Compound & Symmetry & Case & Theory & Result \\
\hline
LaSc4 & I4/m & - & r2SCAN meta-GGA & d ln μ/d ln V of the magnetic moment μ 1.89; bulk modulus 44.8 GPa \\
La2Pt4GaGe3 & P-4m2 & - & r2SCAN meta-GGA & 4s orbital population per Ga atom (occupied states) 1.2; occupied Ga 4s band center relative to the Fermi level -6.74 eV; 4p orbital population per Ga atom (occupied states) 2.1; occupied Ga 4p band center relative to the Fermi level -3.34 eV; 4s orbital population per Ge atom (occupied states) 1.4; occupied Ge 4s band center relative to the Fermi level -9.25 eV \\
Mg$_3$BN$_3$ & P4/mmm, no. 123 & - & r2SCAN meta-GGA & one-dimensional r.m.s. amplitude of vibration of magnesium atoms at 0 K 0.052 Å; one-dimensional r.m.s. amplitude of vibration of boron atoms at 0 K 0.058 Å; one-dimensional r.m.s. amplitude of vibration of nitrogen atoms at 0 K 0.057 Å \\
Sr$_2$AgCu$_3$As$_4$ & C222, no. 21 & Au atom occupying a Cu lattice site (4-fold site), site fraction 1/9 & HSE06 hybrid DFT & substitutional energy 0.08 eV \\